Simulation summary

Calculations on tetragonal Fe3O15Sr5W2 [I4/m] with r2SCAN+U yield a unit cell volume (Z = 4) of 1239 Å³ and a volume per atom of 12.39 Å³.